Computed values

* Ba3V4O13 [C2/c, monoclinic]: Boltzmann equation in the hybrid HSE06 mean ratio of phonon linewidth to phonon frequency at 300 K from the Boltzmann equation with HSE06 force constants 9.66 %
* Y4C2F [R-3m, rhombohedral], temperature: 300: Boltzmann equation in the hybrid HSE06+D3 mean ratio of phonon linewidth to phonon frequency at 300 K from the Boltzmann equation with HSE06 force constants 4.48 %, relative coherence contribution to the lattice thermal conductivity at 300 K (BTE, HSE06) 4.59 %
* AlMoO3 [R3c, rhombohedral], temperature: 300: Boltzmann equation in the hybrid HSE06 mean ratio of phonon linewidth to phonon frequency at 300 K from the Boltzmann equation with HSE06 force constants 1.55 %, relative coherence contribution to the lattice thermal conductivity at 300 K (BTE, HSE06) 3.14 %